Within r2SCAN+U+rVV10 shifted to the HSE06 gap, Cs8Ni3O8 (space group C2/m) is found to have an index of refraction for b-polarized light (589 nm) of 1.73, a refractive index at 589 nm for light polarized at 40° to a of 1.90 and a n at 589 nm along the indicatrix axis 24° from the crystallographic c axis of 2.03. Hg2InBi5 (space group Cm) was studied in r2SCAN+rVV10, where its elastic tensor component C44 equals 5.9 GPa and its elastic tensor component C55 equals 7.8 GPa.